DFT results

M-fergusonite SmNbO4 by PBE0 => unit cell volume (Z = 4) 309.1 Å³, volume per atom 12.88 Å³
defect chalcopyrite CdAl2S4 (I-4) by rev-vdW-DF2 => volume of the conventional unit cell 314.4 Å³, number of atoms in the cell 14
Mo2In2C (P63/mmc) by BEEF-vdW => volume of the unit cell 170.6 Å³, number of atoms in the cell 10
Y6WO12 (R-3) by DFT-PBEsol => unit cell volume (hexagonal axes) 756.8 Å³, number of atoms in the cell 57, volume per atom 13.28 Å³
Rb2KNb3O9 (P3m1) by DFT-r2SCAN => unit cell volume 202.1 Å³, number of formula units Z 1, volume per atom 13.47 Å³
LuOs2Si2 (I4/mmm) by AM05+U => volume of the unit cell 160.2 Å³, number of atoms in the cell 10
Li2FeO3 (Cmc21) by DFT-r2SCAN => cell volume 250.3 Å³, number of formula units Z 4
Au2NiGa (P4/mmm) by OFR2 => unit cell volume (4 atoms) 58.92 Å³, volume per atom 14.73 Å³
Sn2RuSe6 (I4/mmm) by r2SCAN+rVV10 => unit cell volume 416.3 Å³, number of atoms in the cell 18, volume per atom 23.13 Å³
TiZr7 (Immm) by DFT-PBEsol => unit cell volume (16 atoms) 344.7 Å³
Lu3O4Br (P4/mmm) by rMS-RPBEl => unit-cell volume 136.7 Å³, number of atoms in the cell 8, volume per atom 17.08 Å³
ZrIr3Al2 (P4/mmm) by DFT-r2SCAN => volume of the unit cell (6 atoms) 88.74 Å³
chalcopyrite CuAlS2 by SevenNet-l3i5 (machine-learned potential) => unit cell volume (Z = 4) 299.5 Å³
Rb2PbSe2O8 (R-3m) by DFT-HSE06 => cell volume (hexagonal axes, 39 atoms) 653.2 Å³
Li2CdSiSe4 (I-42m) by DFT-r2SCAN => unit cell volume 382.1 Å³, number of atoms in the cell 16
Ta8Nb2Ni (C2/m) by PET-OMat-S (machine-learned potential) => volume of the conventional unit cell (Z = 2) 387.9 Å³
Hf2CrN (P63/mmc) by DFT-r2SCAN (remark: not the ground state) => unit cell volume 123.4 Å³, number of atoms in the cell 8, volume per atom 15.43 Å³
RaNaSF (P4/nmm) by DFT-PBEsol => unit cell volume (Z = 2) 186.1 Å³
CuAg3 (P-6m2) by DFT (LDA) => volume of the conventional unit cell (4 atoms) 59.68 Å³, volume per atom 14.92 Å³
Li2Hg3Cd6GeTe4Se8 (P-4) by r2SCAN+rVV10 => cell volume (Z = 1) 698.4 Å³
GaAl2Sb3 (C2221) by DFT-r2SCAN => volume of the unit cell 704.0 Å³, number of atoms in the cell 24
VMo2Mn (F-43m) by DFT-HSE06 => unit-cell volume (16 atoms) 216.9 Å³
BiSbSe2S (P-6m2) by r2SCAN+D4 => unit cell volume (Z = 2) 295.5 Å³
MgBiSbF8 (Cm) by rVV10 => volume of the conventional unit cell 317.3 Å³, number of atoms in the cell 22, volume per atom 14.42 Å³